Computed values

Crystal & Symmetry & System & Functional & Remark & Result \\
\hline
Mn-Fe-Ga compound Mn2FeGa3 & Cmce & - & r²SCAN & - & shear modulus μ 69.7 GPa; E-modulus 173 GPa; Poisson's ratio 0.24; theoretical density 7.58 g/cm3; bulk modulus (K) 113 GPa; universal anisotropy index A^U 0.41 \\
n = 2 Ruddlesden–Popper Sr3Ti2O7 & - & - & r²SCAN & - & theoretical density 5.04 g/cm3; formation energy with respect to competing phases -2 meV atom⁻¹; cohesive energy (E_coh) 6.28 eV/atom \\
KNaNdNbO5 & P4/nmm & - & r²SCAN & 4f levels left out & hydrostatic pressure coefficient of the energy gap 11.2 meV/GPa; theoretical volume deformation potential of the band gap aV -0.91 eV; theoretical change in the smallest direct energy gap per unit volumetric strain -0.92 eV; bulk modulus (K) 81.3 GPa \\
Li2CoN (lithium cobalt nitride) & P-3m1 & j: 0.45, double counting: fixed, bands: r2scan, kelvin: 600 & r2SCAN+DMFT at 600 K with J = 0.45 eV and a fixed double counting, paramagnetic & - & band gap of the paramagnetic state from DMFT 0.0 eV; largest long-lived local moment along one axis in paramagnetic DMFT 0.60 Bohr magnetons; largest equal-time local moment along one axis in DMFT 1.44 Bohr magnetons \\
FePd7 & I4/mmm & (114) surface, ending in FePd7 over FePd7 & r²SCAN & - & local magnetic moment of the topmost Pd atoms 0.30 Bohr magnetons; local magnetic moment of the topmost Fe atoms 3.60 Bohr magnetons \\
FeCo6 & C2/m & - & r²SCAN & - & shear modulus μ 110 GPa; E-modulus 279 GPa \\
Li2HgSnSe4 (lithium mercury tin selenide) & I-42m & (101) face & r²SCAN & - & surface energy γ 0.36 J/m² \\
Sc-Ag-Zn compound Sc6AgZn5 & Cmmm & - & r²SCAN & - & volume-specific absorption cross-section σ_abs/V of a small sphere in H₂O (400–700 nm) 19 μm²/μm³; volume-specific absorption cross-section σ_abs/V of a small sphere in H₂O (700–1350 nm) 8.5 μm²/μm³ \\
Ti(AsO4)F & C2/c & holes & HSE06+SOC & - & S at carrier concentration 1e+18 cm⁻³ and T = 300 K 640 μV/K; S at carrier concentration 1e+19 cm⁻³ and T = 300 K 442 μV/K; S at carrier concentration 1e+20 cm⁻³ and T = 300 K 249 μV/K; S at carrier concentration 1e+21 cm⁻³ and T = 300 K 92 μV/K \\
monoclinic cesium bisulfate & - & - & r²SCAN & - & conduction-band effective mass 0.50 m0 \\
Sb4S3(11-23) slab & R-3m & - & r2SCAN+rVV10 & - & surface energy γ 0.49 J/m² \\
Li6Sb2S7 & C2/m & - & r²SCAN & - & Sb 5s PDOS per atom integrated over occupied states 1.6; DOS-weighted average of E − EF over occupied Sb 5s states -9.56 eV; Sb 5p PDOS per atom integrated over occupied states 2.4; S 3p PDOS per atom integrated over occupied states 5.0; DOS-weighted average of E − EF over occupied S 3p states -2.62 eV \\
C8H20Cl4N2Pb & P21/c & S(Cl), Wyckoff 4e, x = 0.04, y = 0.69, z = 0.22 & r2SCAN+rVV10 with HSE06 band edges & further charges may be stable; By its imaginary polar vibration the perfect crystal would distort at 0 K, and these numbers are for the undistorted form & zero-phonon line for electron capture in charge state 0 2.18 eV; Franck–Condon relaxation energy on electron trapping by the 0 charge state 0.88 eV; average phonon energy ⟨ħω⟩ for electron trapping at a defect of charge 0 64 meV; classical barrier for electron capture by multiphonon emission at a center of charge 0 0.48 eV; emission peak energy for radiative electron capture in charge state 0 1.30 eV; emission bandwidth at 300 K for electron capture by a center of charge 0 0.61 eV \\
Zr2CS MAX phase & P63/mmc & -1.5% biaxial strain in the (10-10) plane & LDA & - & D(E) averaged from about 0.2 eV below to about 0.2 eV above EF 0.205 states/eV per atom \\
La2C2Se & C2/c & - & r²SCAN & - & position of the reflectivity dip 480 nm; reflectivity at the dip 13 % \\
HfSnS3Se & Cm & - & rVV10 & doubtful: it relaxed to a cell whose proportions differ from the given one's by over 8%; without LO-TO splitting & top zone-centre optical mode 316 cm^-1 \\
CoB & Pnma & - & HSE06 & - & enthalpy of formation -0.11 eV/atom \\
NbVCo2Si2 (niobium vanadium cobalt silicide) & Pm & - & HSE06 & - & theoretical bandgap 1.45 eV \\
2H-copper gallium oxide & - & - & HSE06 & - & electronic part of the relative permittivity (εel) 4.75; optical refractive index 2.18; birefringence Δn 0.238; normal-incidence reflectance below the band gap 0.138; electronic polarizability 5.78 Å³ per formula unit \\
LiMgAsO4(010) slab & Pnma & terminated by half a plane of Li, with O beneath & r²SCAN & - & surface energy γ 0.85 J/m² \\
YB2C & P42/mbc & - & r²SCAN & - & reflectance at 450 nm 28 %; reflectance at 550 nm 31 %; reflectance at 633 nm 38 %; reflectance at 650 nm 40 % \\
TiSn3O8 (titanium tin oxide) & Immm & V(Ti) & r2SCAN with HSE06 band edges & further charges may be stable & transition level ε(2+/1+) measured from the VBM 0.44 eV; transition level ε(2+/1+) measured down from the CBM 3.32 eV; transition level ε(1+/0) measured from the VBM 1.21 eV; transition level ε(1+/0) measured down from the CBM 2.55 eV; transition level ε(0/3-) measured from the VBM 1.74 eV; transition level ε(0/3-) measured down from the CBM 2.02 eV \\
antimony (0001)/ML arsenene junction & - & - & r2SCAN+rVV10 with HSE06 band edges & this method failed a lab check: a barrier's change between two contacts, against spectra & Schottky barrier to the conduction band 0.558 eV; Schottky barrier to the valence band 1.55 eV \\
Li2Fe(PO4)2 & P-1 & - & r2SCAN+U & - & mean Li Bader volume 3.1 Å^3; mean Fe Bader volume 7.5 Å^3; mean P Bader volume 2.8 Å^3; mean O Bader volume 15.1 Å^3 \\